Calculated properties

Compound; Symmetry; Case; Theory; Remark; Result
CaLa2Pd4Al3; P-4m2; -; r2SCAN meta-GGA; -; "Drude plasma frequency 3.56 eV; √⟨v_F²⟩ 3.74 ×10⁵ m/s; ρ_0 × λ 16.0 ×10⁻¹⁶ Ω m²; minimum plasma frequency 2.48 eV; ħω_p (max) 3.99 eV; figure of merit ρλ along the optimal transport axis 12.3 ×10⁻¹⁶ Ω m²"
AlCuRu₂Sc₄; R3̄m; -; r2SCAN meta-GGA; -; "reflectance at 450 nm 45 %; reflectance at 550 nm 48 %; reflectance at 633 nm 41 %; reflectance at 650 nm 40 %"
OsBr₂F₂; Cmmm; -; r2SCAN+rVV10; -; "Néel point 60 K; mean-field ordering temperature 147 K; paramagnetic Curie–Weiss temperature -212 K; bandwidth of spin-wave excitations 45 meV; highest magnon speed 25 km/s; lowest spin-wave speed c_min 6.3 km/s"
NbSb3(PO4)6; R3; -; r2SCAN meta-GGA; signs depend on the cell's orientation; "piezoelectric stress coefficient e11 -0.15 C m⁻²; piezoelectric stress coefficient e14 0.01 C m⁻²; piezoelectric stress coefficient e15 -0.14 C m⁻²; piezoelectric stress coefficient e22 0.33 C m⁻²; piezoelectric stress coefficient e31 0.09 C m⁻²; piezoelectric stress coefficient e33 0.04 C m⁻²"
Sc2TiMnSi2; P-4m2; neutral H interstitial, 24-atom cell, from the pure elements; r2SCAN meta-GGA; doubtful; E_f -0.42 eV
V₃Nb₃Sb₂; Pmm2; -; r2SCAN meta-GGA; -; "per-atom electron population of the occupied Sb(5p) states 3.5; centre of gravity of the occupied Sb 5p states with respect to the Fermi energy -4.31 eV"
Mo2CuAl5; P4/mmm; -; r2SCAN meta-GGA; -; "L* (CIELAB colour) 76; color coordinate a* 0.00; b* -2; chroma (C*_ab) 2"
ordered Hf₀.₅Ti₀.₅O₂; Cmmm; p-type transport; r2SCAN with spin–orbit coupling; -; "S at carrier concentration 1e+18 cm⁻³ and T = 900 K 728 μV K⁻¹; S at carrier concentration 1e+19 cm⁻³ and T = 900 K 530 μV K⁻¹; S at carrier concentration 1e+20 cm⁻³ and T = 900 K 334 μV K⁻¹; S at carrier concentration 1e+21 cm⁻³ and T = 900 K 157 μV K⁻¹"
TiRh2Zn; Fm-3m; -; rMS-RPBEl; -; DOS within ~0.2 eV of E_F 0.133 states/eV per atom
W₂CoYO₈; P2; -; HSE06 hybrid DFT; -; calculated direct band gap 1.46 eV
BiCa₄Te₂Br; P2; -; r2SCAN meta-GGA; -; "orientationally averaged effective hole mass (harmonic average) 0.576 m₀; energy relative to the ordered I4/mmm structure 8.610 meV per atom"
RuAg2CuO4; P2/m; -; HSE06 hybrid DFT; doubtful; largest local spin magnetic moment μ_spin 1.574 μ_B
ordered RbSr₀.₅Ca₀.₅As₀.₅P₀.₅; Pm; +3% strain applied along the [100] axis; r2SCAN meta-GGA; -; electron band mass 0.26 m₀
cesium uranate (Cs₂UO₄); I4/mmm; -; r2SCAN meta-GGA; -; "electron polaron coupling constant α 20.6; hole Fröhlich coupling constant 4.13; hole polaron binding energy 244 meV; hole polaron effective mass 5.9 m₀; mean energy of the longitudinal polar phonons 55 meV"
In₆CoSr; P4/mmm; -; r2SCAN meta-GGA; -; "Co–In nearest-neighbor distance 2.73 angstrom; nearest-neighbour In–In distance 2.79 angstrom; Sr–In nearest-neighbor distance 3.52 angstrom"
C₃H₇ClFN; P2₁/c; -; r2SCAN+rVV10 shifted to the HSE06 gap; -; "RI (long-wavelength limit) 1.62; clamped-ion dielectric permittivity ε(∞) 2.63; refractive index at 589 nm 1.64; long-wavelength Δn 0.040; birefringence at 589 nm 0.042; Abbe number V_d 59"
dimagnesium carbide (Mg₂C); Fm3̄m; Ni substituting for Mg, optimal growth conditions for forming the defect; r2SCAN with HSE06 band edges; further charges may be stable; "formation energy at the VBM for charge state +4 1.58 eV; formation energy at the VBM for charge state +3 0.95 eV; formation energy at the VBM for charge state +2 1.05 eV; formation energy at the VBM for charge state +1 1.57 eV; formation energy at the VBM for charge state 0 2.05 eV; formation energy at the VBM for charge state -1 2.74 eV"
BaIrAs2; Cmcm; -; r2SCAN meta-GGA; -; "volume-normalised absorption cross-section of a small spherical particle in water over 400–700 nm 19 μm²/μm³; volume-normalised absorption cross-section of a small spherical particle in water over 700–1350 nm 9.0 μm²/μm³"
junction between InₓGa₁₋ₓN (x = 0.125) and In₀.₀₆₂₅Al₀.₃₁₂₅Ga₀.₆₂₅N, (101̄0) orientation, at the in-plane lattice constant of GaN; -; -; HSE06 with spin–orbit coupling; -; "conduction band discontinuity ΔE_c (positive if higher in the second layer) 0.443 eV; calculated band gap of the first layer 2.769 eV; calculated band gap of the second layer 3.431 eV"
cubic gallium arsenide; -; As vacancy adjacent to Si substituting for As; HSE06 hybrid DFT; v_As can rearrange into a lower defect; "complex binding energy (positive if bound) for Fermi level at the valence band maximum 0.85 eV; complex binding energy (positive if bound) for Fermi level in the middle of the gap 0.41 eV; complex binding energy (positive if bound) for Fermi level at the conduction band minimum -0.12 eV; complex binding energy (positive if bound) for neutral defects 1.36 eV"
Sn₄Pd₆Sr; P6̄m2; -; r2SCAN meta-GGA; -; K_0 114 GPa
non-crystalline Sn₂₀.₈Ga₁₂.₅In₂.₅O₆₄.₂; -; -; r2SCAN meta-GGA; a learned potential made the glass; low-frequency dielectric constant 13.5
SnNi₂Y₂; Cmmm; -; r2SCAN meta-GGA; -; "elastic constant C44 45.8 GPa; elastic constant C55 39.5 GPa; elastic constant C66 55.6 GPa"
delta′-strontium metasilicate; -; electron transport; HSE06 with spin–orbit coupling; -; "S at carrier concentration 1e+18 cm⁻³ and T = 300 K -385 μV K⁻¹; S at carrier concentration 1e+19 cm⁻³ and T = 300 K -196 μV K⁻¹; S at carrier concentration 1e+20 cm⁻³ and T = 300 K -60 μV K⁻¹"
Y2IrCu; Fm-3m; -; r2SCAN meta-GGA; -; "mean Bader charge on yttrium atoms 1.61 e; mean Bader charge on iridium atoms -2.29 e; mean Bader charge on copper atoms -0.94 e"
Cr₃MnCu₂S₈; Pmna; -; r2SCAN meta-GGA; -; "modulus of rigidity (G) 41.5 GPa; tensile modulus 109 GPa; Poisson's coefficient ν 0.31; volumetric mass density 4.14 g cm⁻³; K 95.8 GPa; universal anisotropy factor A_U 0.01"
GaFe₃Ge₂; P6/mmm; -; r2SCAN meta-GGA; metallic, and in good metals electrons carry most of the heat; "ratio of bulk modulus to shear modulus 1.65; longitudinal elastic wave velocity (v_l) 5.64 km/s; transverse elastic wave velocity v_t 3.27 km/s; average acoustic velocity 3.63 km/s; Debye temp. 442 K; minimum lattice thermal conductivity κ_min 1.1 W/(m K)"
PtNi₃Cr; C2/m; -; r2SCAN meta-GGA; -; μ_Pt 0.15 μ_B
F-43m CdS(111)A on R-3m Sb2Te2Se(0001); -; -; r2SCAN+rVV10; -; "work of interfacial separation 0.37 J/m^2; shortest nearest-neighbour distance across the interface 3.17 angstrom; interfacial dipole energy 0.47 eV"
double perovskite calcium orthotellurate; -; -; r2SCAN meta-GGA; -; K_0 126 GPa
Sr2Sn3Ge; Pmm2; -; r2SCAN meta-GGA; -; "elastic constant C44 5.3 GPa; elastic constant C55 9.8 GPa; elastic constant C66 24.6 GPa"
RhRu₃Hf₄; Pmmm; -; r2SCAN meta-GGA; -; "DOS at the Fermi level (SOC included) 0.45 per eV per atom; E_coh (SOC) 6.83 eV/atom"